Computed values

According to r2SCAN0, Mg2Sn5ZnO8 [P4mm] has a calculated band gap of 2.07 eV.
According to evGW@r2SCAN, KScIn2Br6 [R3] (under 6 GPa pressure) has a calculated band gap of 4.47 eV.
According to HSE06, a (101) film of Ti4PtZn (about 9 Å thick, with Nb for the outermost Ti) has a calculated band gap of 0.00 eV.
At the HSE06 level, Al4P2AsSb [Amm2] (-1.5% biaxial strain in the (001) plane) shows a calculated band gap of 0.86 eV.
At the HSE06+D3(BJ) level, Ti2SSe3 [C2/m] (on the lattice of Hf2SSe3) shows a calculated band gap of 0.66 eV.
According to r2SCAN, LaPdGa2 [R-3m] has a calculated band gap of 0.00 eV.
According to TASK, DyAgSb2 [P4/nmm] has a calculated band gap of 0.00 eV.
According to HISS+SOC, LuCuAl [P6_3/mmc] has a calculated band gap of 0.00 eV.